DFT results

trigonal Ca3N2 [P-3m1] | r2SCAN shifted to the HSE06 gap | onset of direct absorption at 1 per μm 2.98 eV | calculated onset above band gap 0.16 eV | onset of direct absorption at 10 per μm 3.10 eV | direct absorption at 589 nm 0.00 per μm | efficiency of an ideal solar cell 0.5 μm thick by direct absorption 4.6 %
orthorhombic RbNa2GaO3 [Cmcm] | r2SCAN shifted to the HSE06 gap | onset of direct absorption at 1 per μm 4.37 eV | calculated onset above band gap 0.06 eV | onset of direct absorption at 10 per μm 5.13 eV | direct absorption at 589 nm 0.00 per μm | efficiency of an ideal solar cell 0.5 μm thick by direct absorption 0.0 %
rhombohedral Ca2BrCl3 [R-3m] | r2SCAN+rVV10 shifted to the HSE06 gap | onset of direct absorption at 1 per μm 6.49 eV | calculated onset above band gap 0.28 eV | onset of direct absorption at 10 per μm 7.06 eV | direct absorption at 589 nm 0.00 per μm | efficiency of an ideal solar cell 0.5 μm thick by direct absorption 0.0 %
monoclinic Cs3IrF6 [C2/m] | r2SCAN shifted to the HSE06 gap | onset of direct absorption at 1 per μm 6.38 eV | calculated onset above band gap 1.70 eV | onset of direct absorption at 10 per μm 8.76 eV | direct absorption at 589 nm 0.00 per μm | efficiency of an ideal solar cell 0.5 μm thick by direct absorption 0.0 %
C28H34CoN4O12 [P-1] | r2SCAN+rVV10 shifted to the HSE06 gap | onset of direct absorption at 1 per μm 3.81 eV | calculated onset above band gap 0.19 eV | direct absorption at 589 nm 0.00 per μm | efficiency of an ideal solar cell 0.5 μm thick by direct absorption 0.3 %
orthorhombic Li2ReCl6 [Pnnm] | r2SCAN shifted to the HSE06 gap | onset of direct absorption at 1 per μm 3.12 eV | calculated onset above band gap 0.10 eV | onset of direct absorption at 10 per μm 3.37 eV | direct absorption at 589 nm 0.00 per μm | efficiency of an ideal solar cell 0.5 μm thick by direct absorption 2.5 %
monoclinic Sr2PbTiO6 [P2_1/c] | r2SCAN shifted to the HSE06 gap | onset of direct absorption at 1 per μm 3.60 eV | calculated onset above band gap 0.38 eV | onset of direct absorption at 10 per μm 4.02 eV | direct absorption at 589 nm 0.00 per μm | efficiency of an ideal solar cell 0.5 μm thick by direct absorption 0.9 %
triclinic Li3BiO(OH)4·2H2O [P-1] | r2SCAN shifted to the HSE06 gap+SOC | onset of direct absorption at 1 per μm 5.27 eV | calculated onset above band gap 0.12 eV | onset of direct absorption at 10 per μm 5.33 eV | direct absorption at 589 nm 0.00 per μm | efficiency of an ideal solar cell 0.5 μm thick by direct absorption 0.0 %
triclinic C16H28CuN4O14 [P-1] | r2SCAN+rVV10 shifted to the HSE06 gap | onset of direct absorption at 1 per μm 4.94 eV | calculated onset above band gap 0.56 eV | onset of direct absorption at 10 per μm 6.17 eV | direct absorption at 589 nm 0.00 per μm | efficiency of an ideal solar cell 0.5 μm thick by direct absorption 0.0 %
CaCuPdF6 [P42nm] | r2SCAN shifted to the HSE06 gap | onset of direct absorption at 1 per μm 3.59 eV | calculated onset above band gap 0.05 eV | onset of direct absorption at 10 per μm 3.63 eV | direct absorption at 589 nm 0.00 per μm | efficiency of an ideal solar cell 0.5 μm thick by direct absorption 0.8 %
monoclinic K2Tm(CO3)(PO4) [P2_1/m] | r2SCAN shifted to the HSE06 gap (remark: 4f levels left out) | onset of direct absorption at 1 per μm 7.32 eV | calculated onset above band gap 1.03 eV | onset of direct absorption at 10 per μm 8.27 eV | direct absorption at 589 nm 0.00 per μm | efficiency of an ideal solar cell 0.5 μm thick by direct absorption 0.0 %
tetragonal CeHgV2O8 [I-4m2] | r2SCAN shifted to the HSE06 gap | onset of direct absorption at 1 per μm 3.19 eV | calculated onset above band gap 0.02 eV | onset of direct absorption at 10 per μm 3.25 eV | direct absorption at 589 nm 0.00 per μm | efficiency of an ideal solar cell 0.5 μm thick by direct absorption 2.8 %
r-BN | r2SCAN+rVV10 shifted to the HSE06 gap | onset of direct absorption at 1 per μm 6.11 eV | calculated onset above band gap 0.70 eV | onset of direct absorption at 10 per μm 6.11 eV | direct absorption at 589 nm 0.00 per μm | efficiency of an ideal solar cell 0.5 μm thick by direct absorption 0.0 %
monoclinic Sr2MnSnCl8 [P2/m] | r2SCAN+U+rVV10 shifted to the HSE06 gap | onset of direct absorption at 1 per μm 4.31 eV | calculated onset above band gap 0.23 eV | onset of direct absorption at 10 per μm 4.51 eV | direct absorption at 589 nm 0.00 per μm | efficiency of an ideal solar cell 0.5 μm thick by direct absorption 0.0 %
tetragonal Ac2NiO4 [I4/mmm] | r2SCAN+U shifted to the HSE06 gap | onset of direct absorption at 1 per μm 4.34 eV | calculated onset above band gap 1.33 eV | onset of direct absorption at 10 per μm 5.13 eV | direct absorption at 589 nm 0.00 per μm | efficiency of an ideal solar cell 0.5 μm thick by direct absorption 0.0 %
rhombohedral CsTmS2 [R-3m] | r2SCAN+rVV10 shifted to the HSE06 gap (remark: 4f levels left out) | onset of direct absorption at 1 per μm 3.72 eV | calculated onset above band gap 0.72 eV | onset of direct absorption at 10 per μm 3.88 eV | direct absorption at 589 nm 0.00 per μm | efficiency of an ideal solar cell 0.5 μm thick by direct absorption 0.4 %